Simulation summary

Sr2PdCuN (space group P4/mmm)
functional: PET-MAD-S 1.6 (machine-learned potential)
unit-cell volume: 103.6 Å³
number of formula units Z: 1

Mg5In (space group No. 155)
functional: GGA-PBEsol
unit-cell volume (hexagonal axes, 18 atoms): 402.8 Å³

W2Ir6B (space group No. 164)
functional: r2SCAN meta-GGA
unit-cell volume: 125.0 Å³
number of atoms in the cell: 9

CoPt2NiSi4 (space group No. 6)
functional: GGA-PBE
unit-cell volume: 109.8 Å³
number of formula units Z: 1

CuPt-ordered Ga0.5Al0.5As
functional: MACE-MPA-0 (machine-learned potential)
unit-cell volume (hexagonal axes): 282.3 Å³
number of atoms in the cell: 12

Na2Bi2S3Se (space group Imm2)
functional: GGA-PBE
unit-cell volume: 396.6 Å³
number of formula units Z: 2
volume per atom: 24.79 Å³

CdAg (space group No. 141)
functional: HSE06 hybrid DFT
unit-cell volume (8 atoms): 153.3 Å³
volume per atom: 19.17 Å³

Rb2Li2MgZnSe4 (space group No. 21)
functional: optB86b-vdW
unit-cell volume: 498.7 Å³
number of formula units Z: 2
volume per atom: 24.94 Å³

Cd6SeS3Te2 (space group No. 5)
functional: r2SCAN+D4
unit-cell volume: 687.6 Å³
number of atoms in the cell: 24

CuNi4AlP (space group No. 123)
functional: r2SCAN+rVV10
unit-cell volume: 79.22 Å³
number of formula units Z: 1

Y2Zr2GeSi (space group No. 99)
functional: DFT-LDA
unit-cell volume: 129.7 Å³
number of formula units Z: 1
volume per atom: 21.62 Å³

ErYIr2 (space group No. 225)
functional: r2SCAN meta-GGA
unit-cell volume: 313.0 Å³
number of formula units Z: 4
volume per atom: 19.56 Å³